DFT results

At the DFT (r2SCAN) level, Sc2Cu3Zn (space group P6_3/mmc, No. 194) shows a field gradient Vzz (Sc) of 0.16 ×10²¹ V/m², a field gradient's asymmetry (Sc) of 0.00, a quadrupole coupling size (Sc) of 0.855 MHz, a highest NQR line (Sc) of 0.183 MHz, a field gradient Vzz (Cu) of -1.95 ×10²¹ V/m² and a field gradient's asymmetry (Cu) of 0.15.
According to DFT (r2SCAN), Hf3TaC2N2 (space group R-3m, No. 166) has an energy of formation of -1.43 eV per atom.
At the DFT (r2SCAN) level, KNaZnO2 (space group C2/c, No. 15) shows a field gradient Vzz (K) of 2.73 ×10²¹ V/m², a field gradient's asymmetry (K) of 0.70, a quadrupole coupling size (K) of 3.99 MHz, a highest NQR line (K) of 2.15 MHz, a field gradient Vzz (Na) of 1.71 ×10²¹ V/m² and a field gradient's asymmetry (Na) of 0.49.
According to r²SCAN+rVV10, TlZrS2Cl (space group P2_1/m, No. 11) has an energy of formation of -1.56 eV per atom.
According to hybrid DFT (HSE06), AlYPd2 (space group P4/mmm, No. 123) has a lowest optical phonon at the zone centre (negative if imaginary) of 84.51 cm⁻¹.
According to r²SCAN+U, Sr3Ni2O5 (space group Immm, No. 71) has an energy above hull of 96 meV/atom and a density of 5.64 g/cm³.
At the DFT (r2SCAN) level, Ho2Sn2O7 (space group Fd-3m, No. 227) shows a highest phonon frequency of 774 cm-1, a mean phonon frequency of 344 cm-1, a Debye temperature of the mean phonon frequency of 660 K, a widest phonon gap of 19 cm-1, a zero point energy of 64.0 meV/atom and an isochoric specific heat at 298 K of 0.313 J/(g K).
According to r²SCAN+U, MgCoO3 (space group P-1, No. 2) has an energy above hull of 97 meV/atom and a density of 4.65 g/cm³.
According to SG4, Ca2Cu3AlSn4 (space group P-4m2) has a density of states within about 0.4 eV of the Fermi level of 0.271 states/eV per atom.
According to DFT (r2SCAN), Np2Tc3Si4 (space group P2_1/c, No. 14) has an electrons per atom (filled shells, Np 6d) of 2.8, a band centre from the Fermi level (filled shells, Np 6d) of -3.26 eV, an electrons per atom (filled shells, Np 5f) of 4.1, a band centre from the Fermi level (filled shells, Np 5f) of -0.93 eV, an electrons per atom (filled shells, Tc 4d) of 6.2 and a band centre from the Fermi level (filled shells, Tc 4d) of -2.51 eV.
At the hybrid DFT (HSE06) level, Pd6Au2Zn (space group C2/m, No. 12) shows a theoretical band gap of 0.00 eV.
According to DFT (r2SCAN), Sc6Sn2B (space group Fm-3m, No. 225) has an electrons per atom (filled shells, Sc 3d) of 1.8, a band centre from the Fermi level (filled shells, Sc 3d) of -1.69 eV, an electrons per atom (filled shells, Sn 5s) of 1.4, a band centre from the Fermi level (filled shells, Sn 5s) of -7.86 eV, an electrons per atom (filled shells, Sn 5p) of 3.5 and a band centre from the Fermi level (filled shells, Sn 5p) of -2.56 eV.